Simulation summary

Crystal; Space group; Theory; ΔEf [eV atom⁻¹]
LiMg3Mn2H12; P-4m2; DFT (r2SCAN); -0.18
Ho2RuPt; Fm-3m; DFT (r2SCAN); -0.89